Simulation summary

Co3FeV2 in C2 | PBEsol | min. Co–1NN distance: 2.432 angstrom | longest Co–neighbour distance in the first coordination sphere: 2.611 angstrom